DFT results

GaAlS2Te (Pmm2, no. 25), (2,2) superlattice by DFT-PBEsol -> Debye temperature ΘD from the average sound velocity 257.7 K
TaPt3 (P4/mmm) by DFT-HSE06 -> stiffness matrix element C13 187.5 GPa, stiffness matrix element C33 400.4 GPa, stiffness matrix element C44 107.8 GPa, isotropic Poisson ratio (VRH) 0.335, longitudinal sound speed in the polycrystalline material 4.331 km s⁻¹, shear sound speed (polycrystalline) 2.157 km s⁻¹